| Formula | Symmetry | Functional | Remark | Result |
|---|---|---|---|---|
| C10H8As3O6Ta | C2, no. 5 | r²SCAN+D3(BJ) | - | cell volume V (Z = 2) 749.0 Å³ |
| Tc3Sb7 | Im-3m, no. 229 | r²SCAN | - | volume of the conventional unit cell (40 atoms) 856.8 Å³ |
| Rb2VSe3 | C2/m | r²SCAN+rVV10 | - | cell volume 791.3 Å³; number of atoms in the cell 24 |
| LaTa3Se6 | P6_3/mcm, no. 193 | r²SCAN+rVV10 | - | volume of the unit cell 465.4 Å³; number of atoms in the cell 20 |
| CoAu2CuSn2 | Immm, no. 71 | r²SCAN | not the ground state; doubtful | volume of the unit cell 214.1 Å³; number of formula units Z 2 |
| gadolinium oxyselenide | P-3m1, no. 164 | HSE | - | volume of the unit cell (Z = 1) 90.21 Å³ |
| TiCuPtAl | F-43m | SevenNet-0 (machine-learned potential) | doubtful: it relaxed to a cell whose proportions differ from the given one's by over 8% | cell volume (Z = 4) 230.4 Å³ |
| Ca7AuV8O16 | C2/m, no. 12 | HSE | - | volume of the conventional unit cell 753.3 Å³; number of formula units Z 2 |
| Ga7As6Sb | R3m, no. 160 | GFN1-xTB (tight binding) | - | unit cell volume (hexagonal axes) 1041 Å³; number of formula units Z 3 |
| strontium orthogermanate | I4/mmm, no. 139 | rigid-ion Morse (force field) | - | cell volume 184.0 Å³; number of formula units Z 2 |
| Li3AuBr4 | I4/mmm | PET-MAD-S 1.6 (machine-learned potential) | - | unit cell volume 354.1 Å³; number of formula units Z 2 |
| LaMn2Pt3 | P6/mmm | r²SCAN | - | unit cell volume 111.2 Å³; number of formula units Z 1 |
| Rh4CuNiAl6 | C2/m, no. 12 | HSE | - | unit cell volume 311.5 Å³; number of atoms in the cell 24; volume per atom 12.98 Å³ |
| PbZn4Se3Te2 | R3m | N12 | - | cell volume V (hexagonal axes, Z = 3) 815.8 Å³; volume per atom 27.19 Å³ |
| Ce2Dy6Lu4Pt3Al2Sn7O42 | P-3m1, no. 164 | r²SCAN | - | conventional cell volume 805.2 Å³; number of atoms in the cell 66; volume per atom 12.20 Å³ |
| Ti2NbWC3 | Cm, no. 8 | GGA-PBEsol | - | conventional cell volume 159.6 Å³; number of formula units Z 2; volume per atom 11.40 Å³ |